Crystal; Space group; Case; Functional; Remark; Result
Ca2Au4Ga3Sn; P-4m2; -; r²SCAN; -; "C11 108 GPa; C12 45.6 GPa; C13 79.6 GPa; C33 116 GPa; C44 19.3 GPa; C66 17.4 GPa"
monoclinic sodium metathioantimonite; #12; under biaxial strain of +3% in the (001) plane; GGA-PBEsol; doubtful; E_strain 11.48 meV atom⁻¹